* triclinic C10H18Br2N4S2Sn in P-1, No. 2, at 0.5 GPa: r²SCAN+D3(BJ) distance from carbon to the furthest atom in its first coordination sphere 1.349 Å, volume change -3.853 %
* triclinic C18H4Cl4As4S4 in P-1, No. 2, -1.5% uniaxial strain along [001]: r²SCAN+D3(BJ) distance from carbon to the furthest atom in its first coordination sphere 1.398 Å, avg. transverse strain ε_T 0.598 %
* monoclinic C22H12S2 in P21, No. 4, at 6 GPa: r²SCAN+D3(BJ) distance from carbon to the furthest atom in its first coordination sphere 1.432 Å, volume change -20.02 %